## WN in Pnma
DFT (PBEsol) results
unit-cell volume: 79.99 Å³
number of atoms in the cell: 8
volume per atom: 9.999 Å³

## AlGaN$_{2}$ in Cm, #8
CHGNet 0.3.0 (machine-learned potential) results
unit-cell volume: 178.4 Å³
number of formula units Z: 4

## Cu$_{2}$AuSiS$_{4}$ in I-42m, #121
DFT (PBEsol) results
unit cell volume (16 atoms): 289.4 Å³

## Tb$_{2}$O$_{2}$S in P-3m1, #164
DFT (r2SCAN) results
unit cell volume: 82.76 Å³
number of formula units Z: 1

## InBiTe in P-3m1, #164
optB86b-vdW results
cell volume (12 atoms): 451.1 Å³

## InSc$_{3}$N$_{4}$ in P-43m, #215
DFT (r2SCAN) results
unit cell volume: 117.6 Å³
number of formula units Z: 1

## Hf₂TcGa₂ in Pbam
DFT (r2SCAN) results
unit cell volume (10 atoms): 171.6 Å³

## TiWO$_{4}$ in Cmmm, #65
PET-OMAD-S (machine-learned potential) results
unit cell volume: 128.8 Å³
number of atoms in the cell: 12

## NbTaLiKO$_{6}$ in R3, #146
DFT (r2SCAN) results
conventional cell volume (hexagonal axes, 30 atoms): 371.1 Å³
volume per atom: 12.37 Å³

## Mo$_{2}$WHfTe$_{8}$ in C2, #5
SCAN+rVV10 results
unit cell volume (Z = 2): 635.3 Å³

## AgScCa$_{2}$Te$_{4}$ in P2/m, #10
DFT (PBEsol) results
volume of the unit cell (Z = 1): 225.8 Å³

## CuPbP$_{2}$O$_{7}$ in P2$_{1}$/c, #14
r²SCAN+U results
unit cell volume (Z = 4): 559.7 Å³

## Ta$_{2}$S$_{5}$ in Pmmn, #59
DFT (PBE) results
remark: doubtful: it relaxed to a cell whose proportions differ from the given one's by over 8%
unit cell volume: 421.0 Å³
number of atoms in the cell: 14

## Zr$_{2}$HfCN$_{2}$ in Cmcm, #63
PET-MAD-S 1.6 (machine-learned potential) results
conventional cell volume: 295.2 Å³
number of atoms in the cell: 24

## Ni$_{2}$PtPdCo$_{2}$Fe$_{2}$ in R3m, #160
MACE-MPA-0 (machine-learned potential) results
cell volume V (hexagonal axes, Z = 3): 305.2 Å³
volume per atom: 12.72 Å³

## SrCaNF in R3m
DFT (r2SCAN) results
unit cell volume (hexagonal axes, Z = 3): 204.6 Å³
volume per atom: 17.05 Å³